Calculated properties

r2SCAN with HSE06 band edges gives C(O) in AlO4W (C2/m, no. 12) (Wyckoff position 4i (0.39, 0, 0.22), at the chemical potential limit that most favours the defect) (remark: further charges may be stable) a formation energy with Fermi level in mid gap of 3.15 eV.